DFT results

[r2SCAN+rVV10] B2 HoMg(110) on top of cubic CoSi₂(110): separation work = 3.88 J m⁻², shortest film–substrate distance = 2.66 Å, ΔΦ (HoMg relative to CoSi₂) = -1.24 eV
[r2SCAN meta-GGA] Ca2Cu2AsSb [P-6m2], -2.4% biaxial strain in the (10-10) plane: DOS within ~0.2 eV of E_F = 0.112 states/eV per atom, strain energy = 10.30 meV per atom, mean in-plane stress (negative in compression) = -3.309 GPa
[r2SCAN+D3(BJ)] Nb₄S₉TeZr [P3m1, trigonal]: lowest zone-centre optic mode frequency (negative when imaginary) = 17.73 cm-1
[HSE06 hybrid DFT] HfO₈TiZr₂ [P-42m, tetragonal], +1% (100) biaxial strain: calculated lowest direct bandgap = 5.107 eV